Simulation summary

Within r²SCAN, tetragonal ZrTi2AuN (P4/mmm) is found to have a Zr 4d orbital occupancy per atom of 3.0, a DOS-weighted average of E − EF over occupied Zr 4d states of -2.60 eV, a Ti 3d orbital occupancy per atom of 2.8, a DOS-weighted average of E − EF over occupied Ti 3d states of -1.90 eV, an Au 5d orbital occupancy per atom of 9.5 and a DOS-weighted average of E − EF over occupied Au 5d states of -5.11 eV. Within r2SCAN+U, cubic strontium manganite is found to have a Mn 3d orbital occupancy per atom of 4.8, a barycentre of the filled part of the Mn 3d band referenced to the valence band edge Ev of -4.38 eV, an O 2p orbital occupancy per atom of 5.1 and a barycentre of the filled part of the O 2p band referenced to the valence band edge Ev of -2.49 eV.